First-principles data

AgSeS [Pmn2₁] by PBEsol with the coupling to phonons => Sommerfeld constant γ 4.77 mJ/(mol K²)